{"formula": "rhombohedral InCrF6", "sg": "R-3, No. 148", "xc": "HSE06", "remark": "the magnetic order is undecided", "site magnetic moment (max.) [Bohr magnetons]": 2.43, "saturation magnetization [T]": 0.31, "energy by which FM order is favored over the best competing order [meV per magnetic atom]": 0.0}